When MoBO3 in R-3c, rhombohedral (temperature: 300, grain: 1000) is calculated with r2SCAN meta-GGA, the four-phonon scattering fraction for heat-carrying modes at room temperature from the Boltzmann transport equation with r2SCAN is 3.2 % and the thermal-conductivity-weighted median phonon mean free path at room temperature from r2SCAN BTE calculations is 79.2 nm.